Calculated properties

Ba₃Zn₂O₅ [C2, no. 5] by DFT-r2SCAN → formation energy per atom -2.36 eV/atom
NaAgF5 [C2/c] by DFT-r2SCAN → ħω_p (intraband, unscreened) 2.77 eV, smallest principal Drude plasma energy ħω_p 0.08 eV, lowest plasmon energy ħω_pl 3.75 eV, interband transition threshold 17.79 eV, width Δ(ħω) of the transparency band above the plasmon 14.04 eV, solar absorptance at zero transmittance 62 %
Ag₂In₂SiSe₆ [Cc, no. 9] by r²SCAN+rVV10 → average atomic basin volume of silver from Bader analysis 22.4 Å^3, average atomic basin volume of indium from Bader analysis 20.0 Å^3, average atomic basin volume of silicon from Bader analysis 7.7 Å^3, average atomic basin volume of selenium from Bader analysis 31.6 Å^3
Zr₃Ni₄Sb₂As₂ [I4̄2m, no. 121] by DFT-r2SCAN → energy spacing of the two uppermost valence bands 0.00 eV
BaRh4Si4 [I4/m] by DFT-r2SCAN → ε2^inter(3 eV) 9.2, ε2^inter(5 eV) 6.7
Mg₃La₃Pt₂Ni [P6̄2m, no. 189] by DFT-r2SCAN → atomic volume 23.1 Å³/atom
K2NaPbF6 [P21/c] by DFT-r2SCAN → CBM effective mass 4.10 m_0
HgZnTe₂ [Pmn2₁, no. 31], electrons as charge carriers by HSE06+SOC → maximum power factor divided by relaxation time at 300 K 1.0 ×10¹⁰ W/(m K² s), maximum power factor divided by relaxation time at 600 K 2.7 ×10¹⁰ W/(m K² s), maximum power factor divided by relaxation time at 900 K 6.0 ×10¹⁰ W/(m K² s)
Pt₅GaSn [P4/mmm, no. 123] by DFT-r2SCAN → partial DOS of Pt 5d states at EF per eV and Pt atom 0.47, partial DOS of Ga 4s states at EF per eV and Ga atom 0.019, partial DOS of Ga 4p states at EF per eV and Ga atom 0.26, partial DOS of Sn 5s states at EF per eV and Sn atom 0.12, partial DOS of Sn 5p states at EF per eV and Sn atom 0.14
AgCuIn₂Te₂Se₂ [C2, no. 5] by Boltzmann equation in r²SCAN+rVV10 → fraction of the phonon thermal conductivity carried by interband tunneling at 300 K (r2SCAN BTE) 4.54 %, ratio of the largest to the smallest principal lattice thermal conductivity at 300 K in r2SCAN with van der Waals interactions 1.28, smallest principal value of the lattice thermal conductivity tensor at 300 K from r²SCAN with van der Waals interactions 1.82 W/(m·K), mean phonon Γ/ω (r2SCAN+vdW, 300 K) 3.5 %, orientation-averaged phonon thermal conductivity at 300 K from r²SCAN Boltzmann transport calculations 2.08 W/(m·K)
SrMg30FeO32 [P4/mmm] by r²SCAN+U → shear modulus G 123 GPa, Young's modulus E 295 GPa, Poisson's ratio σ 0.20, theoretical density 3.74 g/cm^3, bulk modulus (K) 162 GPa, universal anisotropy index (5G_V/GR + KV/KR − 6) 0.13
manganese phosphorus trisulfide (MnPS₃) [R3̄, no. 148] by r²SCAN+rVV10 → formation energy per atom -0.67 eV/atom